Compound	Space group	Method	Result
Ba₃Sn₂O₅S₂	#139	r²SCAN+rVV10	unit cell volume 427.0 Å³; number of atoms in the cell 24; volume per atom 17.79 Å³
BaNi₂PAs	#107	DFT-PBEsol	unit cell volume (Z = 2) 186.6 Å³